Calculated properties

N in place of Si at the interface of Ti5Si3(0001) on Si(111), 1.95×10¹⁴ per cm²; HSE06 hybrid DFT (remark: another sort of site lies lower; a lone dopant may differ; an idealized interface; the same calculation in r2SCAN failed its lab check); shift of the electron barrier (doped less clean) -0.11 eV